First-principles data

crystal	space group	theory	result
ReNaK2Cs2O6	C2/m, No. 12	r²SCAN	hole effective mass at 5° from [10−1] 5.2 m_e; hole effective mass at 9° from [101] 11 m_e; hole effective mass along the b axis 14 m_e
PuZnRbSe3	Cmcm, No. 63	r²SCAN+rVV10	hole effective mass along the c axis 0.43 m_e; effective mass of holes in the a direction 2.5 m_e
Pa2RbBr8	P-1, No. 2	r²SCAN+rVV10	valence-band hole effective mass at an angle of 3° to a 2.1 m_e; effective mass of holes at 14° to the b-axis 16 m_e
AlGaMgTe3Se	P1, No. 1	r²SCAN+rVV10	hole effective mass at 19° from [1−1−1] 0.49 m_e; hole effective mass at 24° from [110] 0.97 m_e; hole effective mass at 17° from [101] 4.5 m_e
Cs2EuF6	P-3m1	r²SCAN	m* of holes parallel to the (001) plane 14 m_e
ZnIn2F4	I4/mmm	r²SCAN	m* of holes parallel to the (001) plane 0.96 m_e; hole effective mass along the c axis 5.3 m_e
Ni5HfO4(BO3)2	Pnma	r²SCAN+U	hole effective mass along the b axis 2.2 m_e; effective mass of holes in the a direction 4.7 m_e; hole effective mass along the c axis 39 m_e
CoMgKH6	P312, No. 149	r²SCAN	m* of holes parallel to the (001) plane 31 m_e